phonons alone in r²SCAN, at 300 K predicts that ScNi2Si2 (I4/mmm) has a r2SCAN electron mean free path at room temperature, including any spin-orbit correction of 6.6 nm and a phonon contribution to the electrical resistivity at room temperature of 16.00 μΩ·cm.
phonons alone in r²SCAN, at 300 K gives Ti5Ge3 (P6_3/mcm) a r2SCAN electron mean free path at room temperature, including any spin-orbit correction of 4.4 nm and a ρph(300 K) from r2SCAN with any SOC correction of 56.50 μΩ·cm.
the Boltzmann equation for a metal (on r²SCAN's electron-phonon coupling, with PBEsol's spin-orbit correction) predicts that TaPt (P4/mmm) has a r2SCAN electron mean free path at room temperature, including any spin-orbit correction of 9.1 nm, a ρph(300 K) from r2SCAN with any SOC correction of 11.00 μΩ·cm, an electrical resistivity of a square nanowire 8 nm wide at room temperature (r2SCAN, with any SOC correction) of 16.2 μΩ·cm, an electron transport relaxation time τtr at room temperature (Drude model, r2SCAN, incl. any SOC correction) of 11.0 fs, a ρ_max/ρ_min over crystal directions of 1.02 and a ρel-ph (T = 300 K, lowest-resistivity direction) of 10.88 μΩ·cm.
the Boltzmann equation for a metal (on r²SCAN's electron-phonon coupling, with PBEsol's spin-orbit correction) predicts that ordered Hf0.5Zr0.5Ir (Cmcm) has a r2SCAN electron mean free path at room temperature, including any spin-orbit correction of 14.0 nm, a phonon contribution to the electrical resistivity at room temperature of 14.15 μΩ·cm, an electrical resistivity of a square nanowire 8 nm wide at room temperature (r2SCAN, with any SOC correction) of 11.4 μΩ·cm, an electron transport relaxation time τtr at room temperature (Drude model, r2SCAN, incl. any SOC correction) of 21.8 fs, a maximum-to-minimum directional resistivity ratio from r2SCAN with any spin-orbit coupling correction of 7.48 and a ρph(300 K) along the best-conducting direction (r2SCAN, SOC-corrected where applicable) of 7.35 μΩ·cm.
phonons alone in r²SCAN, at 300 K predicts that Zr4SiN2 (Cmcm) has a r2SCAN electron mean free path at room temperature, including any spin-orbit correction of 3.6 nm and a phonon contribution to the electrical resistivity at room temperature of 67.60 μΩ·cm.
phonons alone in r²SCAN, at 300 K gives Ca3Ni6RuB2 (R-3m) a r2SCAN electron mean free path at room temperature, including any spin-orbit correction of 3.5 nm and a ρph(300 K) from r2SCAN with any SOC correction of 46.50 μΩ·cm.
the Boltzmann equation for a metal (on r²SCAN's electron-phonon coupling, with PBEsol's spin-orbit correction) predicts that PdAu3 (I4/mmm) has a r2SCAN electron mean free path at room temperature, including any spin-orbit correction of 41.6 nm, a phonon contribution to the electrical resistivity at room temperature of 2.73 μΩ·cm, an electrical resistivity of a square nanowire 8 nm wide at room temperature (r2SCAN, with any SOC correction) of 18.3 μΩ·cm, an electron transport relaxation time τtr at room temperature (Drude model, r2SCAN, incl. any SOC correction) of 38.4 fs, a maximum-to-minimum directional resistivity ratio from r2SCAN with any spin-orbit coupling correction of 1.13 and a ρph(300 K) along the best-conducting direction (r2SCAN, SOC-corrected where applicable) of 2.53 μΩ·cm.
phonons alone in r²SCAN, at 300 K predicts that TmRh6Si4 (P-6m2) has a r2SCAN electron mean free path at room temperature, including any spin-orbit correction of 9.4 nm and a phonon contribution to the electrical resistivity at room temperature of 24.17 μΩ·cm.